Simulation summary

| Formula | Symmetry | Functional | Result |
|---|---|---|---|
| spinel cobalt rhodium oxide | - | r²SCAN | formation energy -1.0 eV per atom |
| AlBP2 | R3m | PBEsol | lowest optical phonon at the zone centre (negative if imaginary) 129.5 cm⁻¹; mean lattice thermal conductivity at 300 K 61.45 W/(m K); lattice thermal conductivity across the c axis at 300 K 61.84 W/(m K); lattice thermal conductivity along the c axis at 300 K 60.66 W/(m K); mean lattice thermal conductivity at 300 K with a single isotope of each element 62.31 W/(m K) |
| Heusler AlHfNi2 | - | PBEsol | magnetic moment 0.0 μB per atom |
| CaCs2H4 | I4/mmm, No. 139 | a fit to the RPA's screening (on r2SCAN's bands) | inverse range of the screening 1.17 Å⁻¹ |